First-principles data

Within r2SCAN meta-GGA, a neutral Mn-site vacancy in intermetallic MnNiAl₂ in P3̄m1 is found to have a change of the net moment by a vacancy of 3.41 μB.
A neutral N-site vacancy in Ge1 N3 Sc4 in P6₃/mmc was studied in r2SCAN meta-GGA, where its change of the net moment by a vacancy equals 0.00 μB.
Within r2SCAN+rVV10, a neutral Ge vacancy in LiBiGe3Te5 in R3m is found to have a change of the net moment by a vacancy of 0.00 μB.
A neutral Zn-site vacancy in MgZnS₂ (magnesium zinc sulfide) in P4̄m2 was studied in r2SCAN+rVV10, where its change of the net moment by a vacancy equals 0.00 μB.
Within r2SCAN meta-GGA, a neutral Ca vacancy in Ca2AuAs2 in P-6m2 is found to have a change of the net moment by a vacancy of -4.67 μB.
Within r2SCAN meta-GGA, a neutral W-site vacancy in alpha-HfW₂O₈ is found to have a change of the net moment by a vacancy of 0.00 μB.
Within r2SCAN+U, a neutral vanadium-site vacancy in Ge2 O7 V2 in C2/c is found to have a change of the net moment by a vacancy of 1 μB.
Within r2SCAN+rVV10, a neutral S-site vacancy in orthorhombic K₃SbS₄ is found to have a change of the net moment by a vacancy of 0.00 μB.